Calculated properties

1. HfZrGe2O8 [C2/m]: DFT-PBE conventional cell volume 272.8 Å³, number of formula units Z 2, volume per atom 11.37 Å³